Simulation summary

SnSiO4 [P-42_1m] / MACE-MPA-0 (machine-learned potential) / volume of the conventional unit cell (12 atoms) 122.1 Å³
fluorite MgF2 [Fm-3m] / GGA-PBE / volume of the conventional unit cell 124.9 Å³ / number of atoms in the cell 12
L12 TiZn3 / PW91 / volume of the conventional unit cell (Z = 1) 59.53 Å³ / volume per atom 14.88 Å³
YbI2 [Pnnm] / HSE / volume of the conventional unit cell (6 atoms) 247.4 Å³
Mn2Al9 [P2_1/c] / r²SCAN / volume of the conventional unit cell (22 atoms) 325.8 Å³
LaAl3O6 [C2/c] / r²SCAN / volume of the conventional unit cell 522.0 Å³ / number of formula units Z 4
CoNiSi4 [C2/m] / GGA-PBE / volume of the conventional unit cell (Z = 2) 155.8 Å³
ScOBr [Pmmn] / SevenNet-l3i5+D3(BJ) (machine-learned potential) / volume of the conventional unit cell (Z = 2) 121.7 Å³ / volume per atom 20.28 Å³
MnSO3 [R-3] / r2SCAN+U / volume of the conventional unit cell (hexagonal axes) 1165 Å³ / number of formula units Z 18 / volume per atom 12.94 Å³
Li4NaF5 [I4/mmm] / PET-OMAD-S+D3(BJ) (machine-learned potential) / volume of the conventional unit cell 176.6 Å³ / number of formula units Z 2
Ca2LaGeN [P4/mmm] / r2SCAN+rVV10 / volume of the conventional unit cell 114.5 Å³ / number of atoms in the cell 5 / volume per atom 22.89 Å³
SnPb5Se6 [P-31m] / PET-OMat-S (machine-learned potential) / volume of the conventional unit cell 361.7 Å³ / number of formula units Z 1